DFT results

## CsKLi2ZrSe4 [P2]
PBEsol results
cell volume: 266.7 Å³
number of formula units Z: 1

## BaRuN3 [Pmc21]
r2SCAN results
cell volume V (10 atoms): 182.7 Å³

## Pb2ZrTiO6 [R3m]
BLYP results
conventional cell volume (hexagonal axes, 30 atoms): 431.5 Å³
volume per atom: 14.38 Å³

## CuAu-ordered Ga2SbAs [P-4m2]
PBEsol results
unit cell volume (4 atoms): 103.1 Å³
volume per atom: 25.76 Å³

## Fe2PtCo [Pmmm]
PBEsol results
unit-cell volume (Z = 1): 48.67 Å³

## TaFeNiAl [F-43m]
revTPSS results
unit cell volume (Z = 4): 207.6 Å³
volume per atom: 12.98 Å³

## InSb3Te6 [R-3m]
rev-vdW-DF2 results
unit-cell volume (hexagonal axes, Z = 6): 1939 Å³

## Pb4Sn2Te5Se [C2/m]
PBEsol results
volume of the unit cell: 762.8 Å³
number of formula units Z: 2

## BaLaCuS3 [Cmcm]
SevenNet-l3i5 (machine-learned potential) results
volume of the unit cell (24 atoms): 611.9 Å³

## SiGe3S8 [C2]
PET-OMat-S (machine-learned potential) results
cell volume (24 atoms): 589.8 Å³

## Mg7Sn [P-6m2]
r2SCAN results
cell volume V (8 atoms): 179.3 Å³

## RhB2 [Pmmn]
r2SCAN results
unit cell volume (6 atoms): 55.23 Å³

## HfNb2C2 [C2/m]
PBEsol results
unit cell volume (10 atoms): 136.0 Å³

## Cu2Zn3(AsO4)4 [P1]
r2SCAN results
unit cell volume: 310.0 Å³
number of atoms in the cell: 25

## Ca2TiSe4 [Fd-3m]
r2SCAN results
unit-cell volume (Z = 8): 1543 Å³

## In2AlN3 [I-4m2]
r2SCAN-L results
unit cell volume: 165.3 Å³
number of atoms in the cell: 12

## HfTaSnTe6 [P3m1]
r2SCAN+D3(BJ) results
unit cell volume (Z = 1): 271.8 Å³

## ZrCu2Ni2Ga [Imm2]
SOGGA results
volume of the unit cell: 155.0 Å³
number of atoms in the cell: 12

## VMoSi [Ima2]
PET-MAD-S 1.6 (machine-learned potential) results
unit-cell volume: 164.4 Å³
number of atoms in the cell: 12
volume per atom: 13.70 Å³

## Gd2Ir3Pt [R-3m]
r2SCAN results
volume of the unit cell (hexagonal axes): 327.8 Å³
number of formula units Z: 3

## PbSnSb2 [R3m]
LDA results
conventional cell volume (hexagonal axes): 347.4 Å³
number of formula units Z: 3

## 3R-TaS2 [R3m]
vdW-DF-cx results
unit-cell volume (hexagonal axes, Z = 3): 171.0 Å³
volume per atom: 19.00 Å³

## Cd4HgS5 [Imm2]
PET-OMat-S (machine-learned potential) results
unit cell volume (20 atoms): 526.1 Å³
volume per atom: 26.31 Å³

## stannite-type Cu2CdSiTe4
r2SCAN results
conventional cell volume (16 atoms): 448.0 Å³

## Li2Zn3Ti6O16 [P21]
HSE06 results
volume of the unit cell (54 atoms): 585.9 Å³
volume per atom: 10.85 Å³

## Ba4GeTeBr2 [P2/m]
SevenNet-l3i5 (machine-learned potential) results
volume of the conventional unit cell: 330.6 Å³
number of atoms in the cell: 8

## Mg4HgAl2Te4Se4 [I-4m2]
r2SCAN+rVV10 results
unit cell volume: 902.1 Å³
number of atoms in the cell: 30
volume per atom: 30.07 Å³

## HfZrTi2N4 [R-3m]
PBE results
cell volume V (hexagonal axes, 24 atoms): 259.2 Å³

## CaZn2P2 [P-3m1]
revPBE results
unit-cell volume: 99.30 Å³
number of atoms in the cell: 5

## AlInGa4N6 [Cmm2]
rVV10 results
cell volume V: 279.2 Å³
number of atoms in the cell: 24
volume per atom: 11.63 Å³

## SnP2S6 [R3]
r2SCAN results
unit cell volume (hexagonal axes, 27 atoms): 646.9 Å³

## B11 ZrAg
PET-OMat-S (machine-learned potential) results
volume of the unit cell (4 atoms): 81.09 Å³
volume per atom: 20.27 Å³